1. CrMo3Ru2 (R-3m), -1.2% biaxial strain in the (11-20) plane: r2SCAN+SOC average volume per atom 14.4 Å³ per atom
2. Rb2Co3Se4 (Fmmm): r2SCAN+rVV10 formation enthalpy -0.65 eV per atom
3. monoclinic NaSCN·2H2O (C2/c, monoclinic), conduction-band electrons: r2SCAN with spin–orbit coupling S (300 K, doping 1e+18 cm⁻³) -450 uV/K, S (300 K, doping 1e+19 cm⁻³) -257 uV/K, S (300 K, doping 1e+20 cm⁻³) -112 uV/K, S (300 K, doping 1e+21 cm⁻³) -73 uV/K
4. hexagonal Pa2Ni9P (P-6m2, hexagonal): r2SCAN (remark: the magnetic order is undecided) net spin moment 0.06 μ_B/atom